Calculated properties

We ran optPBE-vdW on Ga₂SeS (P6₃mc) and found that its calculated Eg is 1.3 eV.
When Li₂SrCeF₈ (I-4) is calculated with r2SCAN, the Ce 5d electron count per atom (filled states) is 1.1, the occupied Ce 5d band center relative to the valence band maximum is -2.14 eV, the Ce 4f electron count per atom (filled states) is 0.7, the occupied Ce 4f band center relative to the valence band maximum is -1.14 eV, the F 2p electron count per atom (filled states) is 5.6 and the occupied F 2p band center relative to the valence band maximum is -1.05 eV.